At the DFT (r2SCAN) level, Ac2HAsO2 [P3m1] shows a conventional cell volume (Z = 1) of 120.3 Å³. At the PET-OMat-S (machine-learned potential) level, TiCu [R-3m] shows a unit cell volume (hexagonal axes, Z = 3) of 86.26 Å³. At the vdW-DF3-opt1 level, strontium peroxide [Cmcm] (remark: doubtful: it relaxed to a cell whose proportions differ from the given one's by over 8%) shows a volume of the conventional unit cell of 202.8 Å³ and a number of formula units Z of 4. According to rev-vdW-DF2, CsAg2Cl3 [Cmcm] has a volume of the conventional unit cell (Z = 4) of 721.7 Å³ and a volume per atom of 30.07 Å³.